Computed values

According to DD-PBE0, caesium chloride (P63/mmc) has a calculated lowest direct bandgap of 8.350 eV. In the lab, CsCl (CsCl type, Pm-3m) shows a band gap of 8.3 eV (mostly low-temperature values).